## orthorhombic CrVO4 (Cmcm)
harmonic phonons in HSE06 (as a correction to r2SCAN's, with PBEsol+U's Born charges) results
average phonon frequency (HSE06): 440 cm^-1
E_ZPE from HSE06 phonons: 81.8 meV atom⁻¹
HSE06-calculated lowest vibrational frequency among modes that double the unit cell (negative for an unstable mode): 99 cm^-1
highest phonon wavenumber from the HSE06 hybrid functional: 1051 cm^-1
rms vibrational amplitude of oxygen along a single axis at 0 K with the HSE06 hybrid functional: 0.0548 Å
average force constant of oxygen (HSE06): 275 N/m

## YVPt2Sn2 (Pmn21)
r2SCAN results
elastic shear modulus: 51.4 GPa
Young's modulus (Y): 136 GPa
Poisson's coefficient ν: 0.32
D_calc: 9.98 g/cc
bulk modulus: 125 GPa
universal elastic anisotropy (AU): 0.05

## Ni2Ge (dinickel germanide) (#194)
r2SCAN results
ε1 at 633 nm: -1.1
imaginary dielectric function ε2(633 nm): 14

## BiTeCl (bismuth tellurochloride) (#186)
r2SCAN and r2SCAN+rVV10 results
refractive index for light polarized perpendicular to the c axis: 3.128
refractive index for polarisation parallel to the c-axis: 2.317

## BaInAsO (Pmc21)
HSE06+SOC results
Seebeck coefficient α at 600 K without doping: -329 μV K⁻¹
Seebeck coefficient α at 900 K without doping: -227 μV K⁻¹

## Bi2AuPtSr (#11)
r2SCAN+rVV10 results
density of states at the Fermi energy including spin-orbit interaction: 0.46 per eV per atom

## In2Au3Sb2 (#12)
r2SCAN results
principal EFG component Vzz at the In site: 11.5 ×10²¹ V/m²
asymmetry parameter η of the In EFG tensor: 0.48
In quadrupolar coupling constant CQ (absolute value): 214 MHz
In NQR frequency ν_NQR (highest line): 35.0 MHz
principal EFG component Vzz at the Sb site: 11.4 ×10²¹ V/m²
asymmetry parameter η of the Sb EFG tensor: 0.55

## Hf2SnC (hafnium tin carbide) (#166)
r2SCAN results
5d orbital population per Hf atom (occupied states): 3.0
5s orbital population per Sn atom (occupied states): 1.4
centre of gravity of the occupied Sn 5s states with respect to the Fermi energy: -7.96 eV
5p orbital population per Sn atom (occupied states): 2.8
centre of gravity of the occupied Sn 5p states with respect to the Fermi energy: -3.42 eV
2p orbital population per C atom (occupied states): 3.3

## Li5CuSe3 (C2/c)
r2SCAN results
electron effective mass m*: 0.28 m₀

## MnHg2CsCl8 (#2)
r2SCAN+U+rVV10 results
principal EFG component Vzz at the Cs site: -9.47 ×10²¹ V/m²
asymmetry parameter η of the Cs EFG tensor: 0.52
Cs quadrupolar coupling constant CQ (absolute value): 0.785 MHz
Cs NQR frequency ν_NQR (highest line): 0.164 MHz

## Zn3MgBa (#131)
r2SCAN results
L*: 83
a* coordinate in CIELAB color space: -2
CIELAB yellow-blue coordinate b*: -1
CIE 1976 a,b chroma: 2

## Rb3GeSe3 (#12)
r2SCAN+rVV10 shifted to the HSE06 gap results
static index of refraction (electronic only): 2.08
ε∞: 4.33
RI at 589 nm: 2.22
long-wavelength Δn: 0.039
birefringence at 589 nm: 0.022
reciprocal dispersive power: 8.2